Simulation summary

We ran r²SCAN+rVV10 on C12H12Br2Cl2CuN2 in P-1 and found that its electric field gradient Vzz at Cl is 34.7 ×10²¹ V/m², its asymmetry parameter η of the Cl EFG tensor is 0.15, its absolute value of the nuclear quadrupole coupling constant of chlorine is 68.5 MHz and its frequency of the uppermost Cl NQR line is 34.4 MHz.
We ran r²SCAN+rVV10 on Na4PoS in I41/amd and found that its electric field gradient Vzz at S is 0.59 ×10²¹ V/m², its asymmetry parameter η of the S EFG tensor is 0.00, its absolute value of the nuclear quadrupole coupling constant of sulfur is 0.990 MHz and its frequency of the uppermost S NQR line is 0.495 MHz.
When Tl2Np3TeO12 in P-1 is calculated with r²SCAN+U, the electric field gradient Vzz at Tl is -15.4 ×10²¹ V/m², the asymmetry parameter η of the Tl EFG tensor is 0.43, the electric field gradient Vzz at Te is 8.61 ×10²¹ V/m² and the asymmetry parameter η of the Te EFG tensor is 0.34.
When MgNi6Sn6 in P6/mmm is calculated with DFT-r2SCAN, the electric field gradient Vzz at Mg is -0.61 ×10²¹ V/m², the asymmetry parameter η of the Mg EFG tensor is 0.00, the absolute value of the nuclear quadrupole coupling constant of magnesium is 2.95 MHz, the frequency of the uppermost Mg NQR line is 0.884 MHz, the electric field gradient Vzz at Ni is -2.84 ×10²¹ V/m² and the asymmetry parameter η of the Ni EFG tensor is 0.53.
When C17H10ClN3O2 in P-1 is calculated with r²SCAN+rVV10, the electric field gradient Vzz at Cl is 35.1 ×10²¹ V/m², the asymmetry parameter η of the Cl EFG tensor is 0.11, the absolute value of the nuclear quadrupole coupling constant of chlorine is 69.4 MHz and the frequency of the uppermost Cl NQR line is 34.8 MHz.
We ran r²SCAN+rVV10 on RbSnSb in R3m and found that its electric field gradient Vzz at Sb is -13.4 ×10²¹ V/m², its asymmetry parameter η of the Sb EFG tensor is 0.00, its absolute value of the nuclear quadrupole coupling constant of antimony is 176 MHz and its frequency of the uppermost Sb NQR line is 52.8 MHz.
When VFe3Ir12 in P4/mmm is calculated with DFT-r2SCAN, the electric field gradient Vzz at V is -0.17 ×10²¹ V/m², the asymmetry parameter η of the V EFG tensor is 0.14, the absolute value of the nuclear quadrupole coupling constant of vanadium is 0.213 MHz and the frequency of the uppermost V NQR line is 0.045 MHz.
When La2CoP in Amm2 is calculated with DFT-r2SCAN, the electric field gradient Vzz at Co is 2.41 ×10²¹ V/m², the asymmetry parameter η of the Co EFG tensor is 0.18, the absolute value of the nuclear quadrupole coupling constant of cobalt is 24.5 MHz, the frequency of the uppermost Co NQR line is 5.23 MHz, the electric field gradient Vzz at P is -2.37 ×10²¹ V/m² and the asymmetry parameter η of the P EFG tensor is 0.07.
When Sc2InC in R-3m is calculated with DFT-r2SCAN, the electric field gradient Vzz at Sc is 1.45 ×10²¹ V/m², the asymmetry parameter η of the Sc EFG tensor is 0.00, the absolute value of the nuclear quadrupole coupling constant of scandium is 7.73 MHz, the frequency of the uppermost Sc NQR line is 1.66 MHz, the electric field gradient Vzz at In is -31.4 ×10²¹ V/m² and the asymmetry parameter η of the In EFG tensor is 0.00.
When Ti5VPd4 in P4/mmm is calculated with DFT-r2SCAN, the electric field gradient Vzz at V is 5.24 ×10²¹ V/m², the asymmetry parameter η of the V EFG tensor is 0.00, the absolute value of the nuclear quadrupole coupling constant of vanadium is 6.59 MHz and the frequency of the uppermost V NQR line is 1.41 MHz.
When Ca5PbCl12 in C2/m is calculated with r²SCAN+rVV10, the electric field gradient Vzz at Pb is 10.8 ×10²¹ V/m² and the asymmetry parameter η of the Pb EFG tensor is 0.00.
We ran r²SCAN+rVV10 on TeClF3 in P41 and found that its electric field gradient Vzz at Te is -42.5 ×10²¹ V/m², its asymmetry parameter η of the Te EFG tensor is 0.17, its electric field gradient Vzz at Cl is 26.3 ×10²¹ V/m², its asymmetry parameter η of the Cl EFG tensor is 0.07, its absolute value of the nuclear quadrupole coupling constant of chlorine is 52.0 MHz and its frequency of the uppermost Cl NQR line is 26.0 MHz.
When Ga4AlSb5 in R3m is calculated with r²SCAN+rVV10, the electric field gradient Vzz at Al is 0.071 ×10²¹ V/m², the asymmetry parameter η of the Al EFG tensor is 0.00, the absolute value of the nuclear quadrupole coupling constant of aluminum is 0.252 MHz and the frequency of the uppermost Al NQR line is 0.076 MHz.
We ran DFT-r2SCAN on Sr5Ca2Zn2 in Cmce and found that its electric field gradient Vzz at Ca is 0.43 ×10²¹ V/m², its asymmetry parameter η of the Ca EFG tensor is 0.93, its absolute value of the nuclear quadrupole coupling constant of calcium is 0.426 MHz, its frequency of the uppermost Ca NQR line is 0.083 MHz, its electric field gradient Vzz at Zn is -1.19 ×10²¹ V/m² and its asymmetry parameter η of the Zn EFG tensor is 0.46.
We ran DFT-r2SCAN on Ba3Ca(CN2)N2 in Pnma and found that its electric field gradient Vzz at Ca is 5.01 ×10²¹ V/m², its asymmetry parameter η of the Ca EFG tensor is 0.45, its absolute value of the nuclear quadrupole coupling constant of calcium is 4.95 MHz, its frequency of the uppermost Ca NQR line is 1.04 MHz, its electric field gradient Vzz at C is -3.79 ×10²¹ V/m² and its asymmetry parameter η of the C EFG tensor is 0.00.
We ran DFT-r2SCAN on K3U2HfS6 in C2/m and found that its electric field gradient Vzz at Hf is -2.99 ×10²¹ V/m², its asymmetry parameter η of the Hf EFG tensor is 0.27, its absolute value of the nuclear quadrupole coupling constant of hafnium is 244 MHz and its frequency of the uppermost Hf NQR line is 51.9 MHz.